First-principles data

Al5P2As2Sb in R3m; r2SCAN meta-GGA; hole eff. mass (directional harmonic avg.) 0.295 m_0
SrTiP2O8 in #15; r2SCAN meta-GGA (remark: doubtful); hole eff. mass (directional harmonic avg.) 4.023 m_0
Cs2SnBrCl3I2 in #8; r2SCAN meta-GGA (remark: doubtful); hole eff. mass (directional harmonic avg.) 1.002 m_0
ordered Ba0.5Sr0.5C2 in #8, SL with (m, n) = (1, 1); r2SCAN meta-GGA (remark: doubtful); hole eff. mass (directional harmonic avg.) 2.914 m_0
stibnite (diantimony trisulfide); DFT-LDA; hole eff. mass (directional harmonic avg.) 0.975 m_0
Al2SiTe in #122; revTPSS; hole eff. mass (directional harmonic avg.) 0.266 m_0
BaSrSc2Se6 in Cm; r2SCAN meta-GGA; hole eff. mass (directional harmonic avg.) 0.826 m_0
MgB2S4 in I4/m; DFT (PBEsol); hole eff. mass (directional harmonic avg.) 0.624 m_0; VRH shear modulus G 26.71 GPa; polycrystalline Young's modulus (Hill) 65.64 GPa; stiffness matrix element C11 67.40 GPa; stiffness matrix element C12 20.13 GPa; stiffness matrix element C13 8.81 GPa
Ba2HgSe2F2 in #115; GLLB-SC; hole eff. mass (directional harmonic avg.) 0.810 m_0
ZrSe2I2 in #12; r²SCAN+D3(BJ)-ATM; hole eff. mass (directional harmonic avg.) 1.641 m_0
C10H6Tl2F4N4 in #12, 4 GPa; r²SCAN+D3(BJ) (remark: doubtful); hole eff. mass (directional harmonic avg.) 2.061 m_0
ScBi3Sb2Se9 in #156; vdW-DF-C09; hole eff. mass (directional harmonic avg.) 0.929 m_0
C4OS5 in #7, 4 GPa; r²SCAN+D4; hole eff. mass (directional harmonic avg.) 1.426 m_0
Zn2AlNS2 in #36; r2SCAN meta-GGA; hole eff. mass (directional harmonic avg.) 0.593 m_0
C6H12N3OP in R3m; r2SCAN meta-GGA; hole eff. mass (directional harmonic avg.) 1.947 m_0
Ca2MnSbO6 in #12; AK13 (remark: not the ground state); hole eff. mass (directional harmonic avg.) 1.375 m_0; largest on-site spin moment 3.794 Bohr magnetons
Cs2KLa3Te5Se in #1; r2SCAN meta-GGA; hole eff. mass (directional harmonic avg.) 0.578 m_0; maximum phonon frequency at Γ (simulation cell) 147.3 1/cm; mixing energy relative to Cs2KLa3Te6 and Cs2KLa3Se6 in the C2/m structure 4.334 meV/atom
TaSbO5 in P4/nmm; DFT (PBEsol) (remark: doubtful); hole eff. mass (directional harmonic avg.) 1.919 m_0
ZrOTe in #129; r²SCAN+rVV10; hole eff. mass (directional harmonic avg.) 0.433 m_0
ZnV2O6 (zinc metavanadate) in #38; SOGGA (remark: doubtful); hole eff. mass (directional harmonic avg.) 1.657 m_0
alpha-germanium(II) selenide in #62, -0.75% uniaxial strain parallel to [010]; rev-vdW-DF2; hole eff. mass (directional harmonic avg.) 0.366 m_0; ΔE vs. the undeformed cell 0.236 meV/atom; uniaxial stress σ (positive in tension) -0.370 GPa
wolframite-type indium orthovanadate, (001) in-plane biaxial strain of +1.6%; DFT (PBEsol); hole eff. mass (directional harmonic avg.) 1.203 m_0; ΔE vs. the undeformed cell 4.256 meV/atom; average in-plane stress (σ_xx + σ_yy)/2 (tensile > 0) 4.072 GPa
K2BaSrSb2 in #115; DFT (PBEsol); hole eff. mass (directional harmonic avg.) 1.085 m_0; VRH shear modulus G 10.51 GPa; polycrystalline Young's modulus (Hill) 27.15 GPa; stiffness matrix element C11 35.36 GPa; stiffness matrix element C12 16.73 GPa
Cd2HgZnSe4 in #160; r2SCAN meta-GGA; hole eff. mass (directional harmonic avg.) 0.166 m_0
C4H8N10O8 in #2, 1.5 GPa; r²SCAN+rVV10 (remark: doubtful); hole eff. mass (directional harmonic avg.) 4.442 m_0
Pt4I3Br5 in P1; r²SCAN+SOC (remark: doubtful); hole eff. mass (directional harmonic avg.) 1.850 m_0
α-silver antimony disulfide in #15; r2SCAN meta-GGA; hole eff. mass (directional harmonic avg.) 1.135 m_0
Li8Be4Sn3Ge in P-43m; HSEsol; hole eff. mass (directional harmonic avg.) 0.100 m_0
Al3PAs2 in #119; DFT-LDA; hole eff. mass (directional harmonic avg.) 0.271 m_0
Ca2OTe in #122; HSE06 hybrid DFT (remark: doubtful); hole eff. mass (directional harmonic avg.) 1.784 m_0
C8H7BrO2 in P-1, at 4 GPa; GAM (remark: doubtful); hole eff. mass (directional harmonic avg.) 2.271 m_0
LaAuO2 in Pnnm, +1.5% biaxial strain in the (010) plane; DFT (PBEsol) (remark: doubtful); hole eff. mass (directional harmonic avg.) 0.996 m_0